Calculated properties

r²SCAN+rVV10 run on AgInSnSe₄ (No. 82) finished: vibrational free energy (50 K) = 23 meV/atom, vibrational free energy (100 K) = 16 meV/atom, vibrational free energy (200 K) = -11 meV/atom, vibrational free energy (298 K) = -50 meV/atom, vibrational free energy (600 K) = -211 meV/atom, vibrational free energy (1000 K) = -485 meV/atom
DFT (r2SCAN) run on Ba₂SrMg(110) slab (No. 99), 6.0 Å thick film finished: surface energy = 0.35 J/m²
DFT (r2SCAN) run on Sc₂VO₄(AsO₄) (No. 119) finished: mean phonon frequency (Sc) = 251 cm-1, mean phonon frequency (V) = 432 cm-1, mean phonon frequency (As) = 337 cm-1, mean phonon frequency (O) = 451 cm-1
DFT (r2SCAN) run on RbCrUO₆(OH)·H₂O (No. 14) finished: isochoric specific heat at 298 K = 0.466 J/(g K)
DFT (r2SCAN) run on Sr₃Ni₄P₄ (No. 71) finished: resistivity times mean free path along worst axis = 27.2 ×10⁻¹⁶ Ω m²
HSE06 with spin–orbit coupling run on HfZr2Pt4Sb4 (I-42m), electrons finished: Seebeck coefficient at 900 K (doping 1e+18 per cm³) = -573 μV/K, Seebeck coefficient at 900 K (doping 1e+19 per cm³) = -384 μV/K, Seebeck coefficient at 900 K (doping 1e+20 per cm³) = -222 μV/K, Seebeck coefficient at 900 K (doping 1e+21 per cm³) = -124 μV/K
r²SCAN+U run on LiFePO4 (Pnma) finished: vibrational free energy (50 K) = 85 meV/atom, vibrational free energy (100 K) = 84 meV/atom, vibrational free energy (200 K) = 76 meV/atom, vibrational free energy (298 K) = 63 meV/atom, vibrational free energy (600 K) = -12 meV/atom, vibrational free energy (1000 K) = -163 meV/atom
DFT (r2SCAN) run on SrGd₂PtO₅ (No. 127) finished: computed least direct gap = 3.09 eV, computed band gap with spin-orbit coupling = 2.82 eV
DFT (r2SCAN) run on Y₂ScGaN₄ (No. 47) finished: energy relative to the Pmm2 order = 70.71 meV/atom
DFT (r2SCAN) run on Y3Cu4Si4 (Immm) finished: absorption of a small sphere in water (400 to 700 nm) = 12 μm²/μm³, absorption of a small sphere in water (700 to 1350 nm) = 4.9 μm²/μm³
r²SCAN+U run on MnScF₅ (No. 15) finished: volume = 14.2 Å³ per atom
r²SCAN+rVV10 with HSE06 band edges run on tetragonal CuAlSe₂(101)/tetragonal Ba₂HfS₄(110) stack finished: valence offset (film less substrate) = 0.61 eV, conduction offset (film less substrate) = 1.30 eV
r²SCAN+rVV10 run on Sc₂PtSn (No. 11) finished: density = 8.14 g/cm³, energy above competing phases = -17 meV/atom, cohesive energy = 5.53 eV/atom, states at Fermi level = 0.20 per eV per atom
DFT (r2SCAN) run on Pd₂ScF₈ (No. 12) finished: mean Bader charge (Pd) = 1.44 e, mean Bader charge (Sc) = 2.27 e, mean Bader charge (F) = -0.64 e
r²SCAN with HSE06 band edges run on KSi₂P₃ (No. 15), P on the Si site, Wyckoff position 8f (0.22, 0.44, 0.63), at the chemical potential limit most favorable to the defect finished: formation energy with Fermi level at valence band top (charge +1) = -0.56 eV, formation energy with Fermi level at valence band top (charge 0) = 1.04 eV
r²SCAN+rVV10 run on amorphous Ge–Te (29 at.% Ge and 71 at.% Te) (remark: a learned potential made the glass) finished: density = 5.40 g/cm³